trigonal CrAcTeO6 (space group P312) / r2SCAN+U / E_hull 0.0 meV atom⁻¹ / crystallographic density Dx 6.61 g/cm3 / spin-orbit-corrected formation energy per atom -2.414 eV per atom
monoclinic GaRh2La4 (space group Cc) / DFT (r2SCAN) / volume 27 Å3/atom
orthorhombic FeSeS (space group Pmn2_1), at a temperature of 600 K / DFT (r2SCAN) / upper cut-off frequency enclosing 50% of the integrated spectral thermal conductivity κ(ω) for 100 nm grains 135 1/cm / upper cut-off frequency enclosing 90% of the integrated spectral thermal conductivity κ(ω) for 100 nm grains 252 1/cm
monoclinic V2Ni2O7 (space group P2_1/c) / r2SCAN+U shifted to the HSE06 gap / zero-frequency electronic refractive index 2.21 / clamped-ion dielectric permittivity ε(∞) 4.87 / index of refraction at 589 nm 2.30 / birefringence in the long-wavelength limit 0.090 / birefringence at a wavelength of 589 nm 0.106 / constringence 18
hexagonal OsHfP (space group P-62m) / DFT (r2SCAN) / average Bader charge of Hf 1.73 e / average Bader charge of Os -0.69 e / average Bader charge of P -1.04 e
SrCeAgSe3 (space group Cmcm) / r2SCAN+rVV10 / E_hull 5 meV atom⁻¹ / E_coh per atom 4.68 eV per atom / crystallographic density Dx 5.92 g/cm3
C30H28N2NiS4 (space group P-1) / r2SCAN+rVV10 / electron density-of-states effective mass 15 m₀ / effective conduction band density of states (300 K) 1.5e+21 cm⁻³ / gap to the next-higher conduction band 0.18 eV / hole effective mass 43 m₀ / density of states effective mass of holes 15 m₀ / 300 K effective density of valence-band states NV 1.5e+21 cm⁻³
monoclinic Cr2Y2C3 (space group C2/m) / DFT (r2SCAN) / first-neighbor distance r(Cr–C) 1.88 Å / first-neighbor distance r(Y–C) 2.47 Å
Ruddlesden-Popper Fe2Sr3O6 / DFT (r2SCAN) / Néel temperature TN 426 K / magnetic ordering temperature in the mean-field approximation 835 K / Curie–Weiss temperature -798 K / magnon bandwidth 94 meV / maximum spin-wave velocity 39 km/s
monoclinic Cd2SO6H2 (space group C2/c), F_O, site (0.18, 0.13, 0.8), multiplicity 8, Wyckoff letter f / DD-RSH-CAM / transition level (+/−) above Ev 5.56 eV / transition level (+/−) below Ec 1.36 eV
tetragonal Cr5MgS8 (space group I-4m2) / DFT (r2SCAN) / E_form -1.1 eV per atom
tetragonal In2ZnY (space group P4/nmm) / PET-OMAD-S (machine-learned potential) / Hill-averaged shear modulus GH 26.50 GPa / aggregate Young's modulus Y (VRH) 69.04 GPa / C11 108.1 GPa / C12 50.87 GPa / C13 33.58 GPa / C33 82.78 GPa
CaY2ZrO6 (space group R3), Y on Zr's site, in the growth that favours it most / r2SCAN with HSE06 band edges (remark: further charges may be stable) / E_f(q = +1, EF = E_VBM) 2.12 eV / E_f(q = 0, EF = E_VBM) 1.64 eV / E_f(q = -1, EF = E_VBM) 2.83 eV
tetragonal SnCaSe2 (space group I4_1/amd) / r2SCAN+rVV10 / bulk modulus 54 GPa
orthorhombic Sn2Zr (space group Fddd) / PBEsol+SOC / electron–phonon coupling constant λ 0.26 / share of the total EPC constant due to the three lowest-frequency phonon branches 22 % / superconducting transition temperature 0.00 K / anisotropic superconducting transition temperature 0.00 K / electronic heat capacity coefficient renormalised by electron-phonon coupling 3.1 mJ/(K² mol of formula units) / total DOS at the Fermi level (both spins) 0.35 per eV per atom
Hf2Zn (space group I4/mcm) / DFT (r2SCAN) / average Bader charge of Hf 0.66 e / average Bader charge of Zn -1.21 e
tetragonal CuLaN (space group P4_2/mmc) / DFT (PBEsol) / calculated VBM–CBM gap 0.0 eV
NaLi3B2F10 (space group C2/m), +0.5% biaxial strain in the (001) plane / hybrid DFT (HSE06) / volume 11 Å3/atom
Mn2GeSe4 (space group Pnma) / DFT (r2SCAN) / B/G 2.08 / longitudinal sound velocity vL 4.07 km/s / transverse sound velocity 2.20 km/s / average sound velocity 2.46 km/s / θ_Debye 255 K / minimum lattice thermal conductivity 0.58 W/mK
Ba2AgBi (space group Fm-3m) / r2SCAN+rVV10 / mean Bader basin volume V_Bader of Ba 29.6 Å³ / mean Bader basin volume V_Bader of Ag 36.6 Å³ / mean Bader basin volume V_Bader of Bi 49.4 Å³
orthorhombic Pt7Mn (space group Cmmm), (001)-plane biaxial strain: +0.75% / DFT (PBEsol) / DOS within ~0.2 eV of EF 1.217 states/eV per atom / spin polarization ratio near the Fermi energy 21.45 % / maximum spin magnetic moment on a single atom 3.637 μ_B / strain energy per atom 1.337 meV atom⁻¹ / half-trace of the in-plane stress tensor (compression negative) 1.938 GPa
orthorhombic Nb7B4C4 (space group Immm) / DFT (r2SCAN) / E_form -0.8 eV per atom
beta-TiBr3 / r2SCAN+U+rVV10 and HSE06 / clamped-ion dielectric permittivity ε(∞) 4.05 / ionic part of the relative permittivity 2.34 / RI 2.01 / birefringence magnitude 0.354 / below-gap reflectance 0.113 / electronic polarizability 14.0 Å³ per formula unit
monoclinic Sr2GeO2S2 (space group C2/m) / DFT (r2SCAN) / bulk modulus 72 GPa
cubic BiAuSb (space group P2_13) / r2SCAN+rVV10 / volume 26 Å3/atom
tetragonal AlMg4Sc5 (space group P4/mmm) / DFT (r2SCAN) / volume-normalised absorption cross-section of a small spherical particle in water over 400–700 nm 22 μm²/μm³ / volume-normalised absorption cross-section of a small spherical particle in water over 700–1350 nm 6.1 μm²/μm³
Cs2CdSnTe4 (space group C2/c) / r2SCAN+rVV10 / modulus of rigidity 6 GPa / E 15 GPa
F-43m ZnS(111)B on P63/mmc GaSe(0001), fit 2 / r2SCAN+rVV10 with HSE06 band edges / VBO (film relative to the substrate) 0.00941 eV / CBO (film relative to the substrate) 1.62 eV
TiFe2Sn (space group Fm-3m), on the lattice of TiRu2Sn / SevenNet-l3i5 (machine-learned potential) / lowest optical-branch frequency at the BZ center (negative for an imaginary mode) -83.52 1/cm
orthorhombic ordered Cd0.5Zn0.5Sb0.5As0.5 (space group P2_12_12_1), temperature: 300 / DFT (r2SCAN) / lattice contribution to the thermal conductivity at room temperature, maximized over direction (Boltzmann equation, r2SCAN functional) 1.82 W/mK / isotopically pure average lattice thermal conductivity at room temperature (r2SCAN, BTE) 1.63 W/mK / r2SCAN BTE 4ph share of heat-carrying phonon scattering at room temperature 10.0 % / phonon MFP at 50% of cumulative κL at room temperature from the Boltzmann transport equation with r2SCAN 82.9 nm / lattice contribution to the thermal conductivity along a at room temperature (Boltzmann transport, r2SCAN functional) 1.41 W/mK / κph(300 K) parallel to b from the Peierls–Boltzmann equation at the r²SCAN level 1.64 W/mK
cubic Mn3Ti3N (space group Fd-3m), (331) surface / DFT (r2SCAN) / E_surf 2.3 J m-2
trigonal OsNpNaO6 (space group P-31c) / DFT (r2SCAN) / E_hull 66 meV atom⁻¹ / E_coh per atom 5.49 eV per atom / crystallographic density Dx 7.31 g/cm3 / spin-orbit-corrected formation energy per atom -2.122 eV per atom